DFT results

SCAN predicts that Hg₃S₂Se (I4̄m2) has a unit cell volume of 322.2 Å³ and a number of formula units Z of 2.
DFT (PBE) gives CsRbFCl (P4mm) a unit cell volume (4 atoms) of 142.6 Å³.
optB86b-vdW gives Mg2LaAg (F-43m) a unit cell volume (16 atoms) of 385.3 Å³.
DFT (r2SCAN) gives Mg₂CuN (magnesium copper nitride) (Cmcm) a unit cell volume (16 atoms) of 215.4 Å³.
r2SCAN+rVV10 predicts that C₈H₁₂BrN₃O₃S (P2₁) has a unit cell volume of 542.6 Å³ and a number of formula units Z of 2.
HSE06+D3 predicts that GeS2Br6F6 (P-3) has a unit cell volume (Z = 1) of 339.4 Å³ and a volume per atom of 22.63 Å³.
DFT (PBEsol) predicts that YV₂Al₄ intermetallic (I4/mmm) has a unit cell volume of 231.2 Å³, a number of atoms in the cell of 14 and a volume per atom of 16.52 Å³.
PBE+U predicts that Ba₂MnAs₂O₈ (C2/m) has a unit cell volume (Z = 2) of 477.4 Å³.